First-principles data

Within r²SCAN0, PtI2Br (C2/c, no. 15) (-2% biaxial strain in the (001) plane) is found to have a calculated energy gap of 1.83 eV.

RuNiCaP2 (I-4m2, no. 119) was studied in HSE06 hybrid DFT, where its calculated energy gap equals 0.00 eV.

Within r²SCAN0, Na2In2GeSe6 (Cc) (on the r2SCAN+rVV10 structure) is found to have a calculated energy gap of 3.28 eV. As measured, it has a band gap of 2.47 eV (monoclinic).

Pt3Ti5 (P-4m2, no. 115) was studied in BLYP, where its calculated energy gap equals 0.00 eV.

Within HSE06 hybrid DFT, iron metagermanate (C2/c, no. 15) is found to have a calculated energy gap of 1.93 eV.

Within HSE06 hybrid DFT, BaCuFeF7 (Cc) is found to have a calculated energy gap of 3.91 eV.

Within DFT-LDA, Pd4Zr3Sb4 (I-42m, no. 121) is found to have a calculated energy gap of 0.66 eV.

Within optB86b-vdW, HfZr3C2N2 (Pmmm) is found to have a calculated energy gap of 0.00 eV.

Ti4C2SeS (P-6m2, no. 187) was studied in r2SCAN meta-GGA, where its calculated energy gap equals 0.00 eV.

Within HSE06 hybrid DFT, Ni2CoNpO8 (Cmmm) is found to have a calculated energy gap of 0.80 eV.

RhTa (Pmma, no. 51) was studied in DFT (PBEsol), where its calculated energy gap equals 0.00 eV. In the lab, RhTa (phase not stated) shows a band gap of 0 eV (a metal, no gap).

InAu4Sc2Ca (R-3m, no. 166) was studied in r2SCAN meta-GGA, where its calculated energy gap equals 0.00 eV.

Within HSE06+D3(BJ), Pt2Nb2S7Te (Pm, no. 6) is found to have a calculated energy gap of 0.70 eV.

Within HSE06 hybrid DFT, Bi3Sr6P (P2_1/c, no. 14) is found to have a calculated energy gap of 0.85 eV.

Within DFT (PBEsol), Sr5Pt4 (C2/m) (on the lattice of Ca5Pt4) is found to have a calculated energy gap of 0.00 eV.

Within HSE06 hybrid DFT, AgTbCeS4 (Imma, no. 74) (remark: 4f levels left out) is found to have a calculated energy gap of 1.97 eV.

U2BaTe5 (I4/mcm, no. 140) was studied in HSE06 hybrid DFT, where its calculated energy gap equals 0.55 eV.

Sn2BaI6 (R-3m, no. 166) was studied in r²SCAN+rVV10, where its calculated energy gap equals 1.94 eV.

Within r²SCAN+U, Rb2MnZr3O8 (R3m) is found to have a calculated energy gap of 3.21 eV.

RhNaTe2 (P-3m1, no. 164) was studied in revM06, where its calculated energy gap equals 2.06 eV.

Cd2SeI2 (Cmc2_1, no. 36) was studied in r²SCAN+D4, where its calculated energy gap equals 1.97 eV.

niobium dioxide (C2/m, no. 12) was studied in HSE06 hybrid DFT, where its calculated energy gap equals 0.33 eV. In the lab, NbO2 (I41/a) shows a band gap of 0.88 eV.

Within HSE06 hybrid DFT, RuSr2H6 (Fm-3m, no. 225) is found to have a calculated energy gap of 3.64 eV.

SmRb3Sb2 (Pccm, no. 49) was studied in HSE06 hybrid DFT (remark: 4f levels left out), where its calculated energy gap equals 1.44 eV.

Within HSE06 hybrid DFT, Zr8K15ClO24 (P1, no. 1) is found to have a calculated energy gap of 4.06 eV.

Pb3SSe2 (P-3m1, no. 164) was studied in PBE0, where its calculated energy gap equals 1.24 eV.

Within HSE06 hybrid DFT, WHg3O6 (P-1, no. 2) is found to have a calculated energy gap of 1.91 eV.

Within SOGGA, FeRhPtAu5 (Pmm2) is found to have a calculated energy gap of 0.00 eV.

CsSb2F7 (C2/c, no. 15) was studied in HSE06 hybrid DFT, where its calculated energy gap equals 5.75 eV.

Mo2NbSiN2 (P4mm, no. 99) was studied in HSE06 hybrid DFT, where its calculated energy gap equals 0.00 eV.

Within HSE06 hybrid DFT, In3ScY2Te6 (C2/m, no. 12) is found to have a calculated energy gap of 0.07 eV.

Within DFT-LDA, Cs3Br2I (P-3m1) (on the lattice of Cs3Cl2I) is found to have a calculated energy gap of 3.77 eV.